| Compound | Symmetry | Theory | Remark | Result |
|---|---|---|---|---|
| VFe3 | Pm-3m | r2SCAN | doubtful | unit cell volume 47.95 Å³; number of atoms in the cell 4 |
| RhNi3 | P63/mmc | PBEsol | - | unit cell volume (8 atoms) 90.59 Å³; volume per atom 11.32 Å³ |